Computed values

Al<sub>5</sub>InMn<sub>3</sub> in Cmcm by r2SCAN -> unit cell volume 601.9 Å³, number of atoms in the cell 36
FeRu in R-3m by PBE (remark: not the ground state) -> conventional cell volume (hexagonal axes, 6 atoms) 76.64 Å³
Ni in Pm-3n by rSCAN -> unit cell volume (8 atoms) 85.40 Å³, volume per atom 10.67 Å³
CdRbCsI<sub>4</sub> in P2<sub>1</sub>/m by r²SCAN+rVV10 -> unit cell volume (14 atoms) 645.4 Å³, volume per atom 46.10 Å³
Li<sub>2</sub>C<sub>2</sub>O<sub>4</sub> in P2<sub>1</sub>/c by r2SCAN -> cell volume V 148.8 Å³, number of atoms in the cell 16
C<sub>5</sub>Si in P3m1 by r2SCAN -> unit cell volume (6 atoms) 43.41 Å³
SrSi<sub>2</sub> in P6<sub>3</sub>mc by PET-MAD-S 1.6 (machine-learned potential) -> cell volume 146.4 Å³, number of formula units Z 2, volume per atom 24.39 Å³
CuAu-ordered GaInP<sub>2</sub> by GFN1-xTB (tight binding) -> conventional cell volume 96.25 Å³, number of atoms in the cell 4, volume per atom 24.06 Å³